Computed values

Formula; Symmetry; Functional; Remark; Result
SnIrS4; C2/m; r²SCAN+rVV10; -; "volume of the conventional unit cell 244.3 Å³; number of atoms in the cell 12"
Bi3HfGe5BO18; P1; r²SCANh; -; unit cell volume (Z = 1) 382.2 Å³
LiY5Se8; F-43m; r²SCAN+rVV10; -; unit cell volume (Z = 4) 1613 Å³
TcMn4Ge3; P-31m; r2SCAN; -; "cell volume 234.1 Å³; number of formula units Z 2"
zinc-blende AlP; F-43m; r2SCAN; -; "unit-cell volume 164.7 Å³; number of formula units Z 4"
SrCa2Au3; P4/mmm; WC; -; "cell volume (6 atoms) 144.5 Å³; volume per atom 24.09 Å³"
Al2Cu; P-3m1; LDA; -; "unit cell volume 41.62 Å³; number of atoms in the cell 3; volume per atom 13.87 Å³"
BaLa2Cu6; P6/mmm; r2SCAN; -; volume of the conventional unit cell (Z = 2) 394.6 Å³
β-manganese pyrovanadate; C2/m; PET-OMat-S (machine-learned potential); -; volume of the conventional unit cell (22 atoms) 293.2 Å³
HfZrBiP; P-3m1; r2SCAN; -; "unit cell volume 173.0 Å³; number of formula units Z 2"
NiPt(BO3)2; R-3; r²SCAN+U; -; "unit cell volume (hexagonal axes) 272.4 Å³; number of formula units Z 3"
Cs2SeBrF6; Fm-3m; PET-MAD-S 1.6 (machine-learned potential); -; "unit cell volume 905.1 Å³; number of formula units Z 4"
Tm2SnTe; I41/amd; r2SCAN; -; "volume of the unit cell 458.9 Å³; number of formula units Z 4"
SnHfS2Te2; Pm; optB88-vdW; -; "unit-cell volume 174.5 Å³; number of atoms in the cell 6"
Bi2ThO4Cl2; I4/mmm; HSE06; -; "conventional cell volume 322.0 Å³; number of formula units Z 2"
Ta5Mn4Ru; P4/mmm; r2SCAN; -; unit cell volume (10 atoms) 144.3 Å³
Al2Ti; Immm; PBE; -; unit-cell volume (6 atoms) 98.29 Å³
BaCaTi2O6; P4/mmm; PBEsol; -; "unit cell volume 120.0 Å³; number of formula units Z 1; volume per atom 12.00 Å³"
SrPbHf2O6; P4/mmm; PBE; -; "cell volume 142.1 Å³; number of atoms in the cell 10"
Hf4NiPt3; Pm; r2SCAN; -; "unit cell volume 144.5 Å³; number of formula units Z 1"
TiVBr6; P-31m; r²SCAN+D3(BJ); -; "cell volume 226.6 Å³; number of formula units Z 1"
LiLa2ZnIn2; P-6m2; MACE-MPA-0 (machine-learned potential); -; unit cell volume (6 atoms) 157.7 Å³
HfZr2N3; P-3m1; optB88-vdW; -; unit cell volume (6 atoms) 72.20 Å³
BaCaSb; P4/nmm; PET-MAD-S 1.6 (machine-learned potential); -; "cell volume 222.4 Å³; number of atoms in the cell 6"
15R-silicon carbide; -; PBEsol; -; "unit-cell volume (hexagonal axes) 318.0 Å³; number of formula units Z 15"
ordered Cd0.5Zn0.5S0.5Se0.5; P3m1; PBE; -; "conventional cell volume 99.35 Å³; number of atoms in the cell 4; volume per atom 24.84 Å³"
Li2FeF4; P4/mmm; r²SCANh; -; "cell volume V 116.6 Å³; number of formula units Z 1; volume per atom 16.66 Å³"
Ag2HgSiSTe3; Cm; HSE06; -; "unit cell volume 477.7 Å³; number of formula units Z 2"
Rb6OBr4; R-3c; r²SCAN+rVV10; -; cell volume (hexagonal axes, 66 atoms) 2360 Å³
VFe5Al2; R-3m; r2SCAN; doubtful: the cell isn't fully relaxed; cell volume V (hexagonal axes, Z = 3) 279.4 Å³
ordered W0.5Mo0.5Se2; Cm; rVV10; -; "volume of the unit cell 256.1 Å³; number of atoms in the cell 12"
Y5Mg2In15Sn2N24; P3; r2SCAN; -; "cell volume 729.6 Å³; number of atoms in the cell 48"